DFT results

crystal  symmetry  theory  result
PtSiCSn  P3m1  rVV10  unit cell volume (12 atoms) 200.8 Å³
Cu₂CdSiSe₃S  Cm, monoclinic  r2SCANh  unit cell volume (Z = 2) 343.8 Å³; volume per atom 21.49 Å³
Cu₇V₆O₁₉  P-1, triclinic  r2SCAN+U+rVV10  unit cell volume (Z = 1) 338.6 Å³
YSc₅Pd₆  P4/mmm, tetragonal  r2SCAN meta-GGA  unit cell volume 221.0 Å³; number of atoms in the cell 12; volume per atom 18.42 Å³
Y₂Fe₂C₃  C2/m, monoclinic  r2SCAN meta-GGA  unit cell volume (Z = 2) 173.5 Å³
dhcp La  P63/mmc  SCAN  unit cell volume 148.6 Å³; number of atoms in the cell 4
LaCCl  C2/m, monoclinic  r2SCAN meta-GGA  unit cell volume 290.6 Å³; number of atoms in the cell 12; volume per atom 24.22 Å³
Fe2OCl4·4H2O  P-42m  r2SCAN+U+rVV10  unit cell volume (Z = 1) 286.3 Å³